Simulation summary

Formula & Space group & Functional & Remark & Result \\
\hline
Co$_5$Pt & Amm2 & DFT (r2SCAN) & - & states at Fermi level with spin-orbit coupling 0.81 per eV per atom; cohesive energy with spin-orbit coupling 4.73 eV/atom \\
tetragonal BaS$_3$ (001) with a cubic V$_3$Si (100) overlayer & - & r2SCAN+rVV10 with HSE06 band edges & this method failed a lab check: a barrier's change between two metals on one substrate & electron barrier 0.46 eV; hole barrier 1.99 eV \\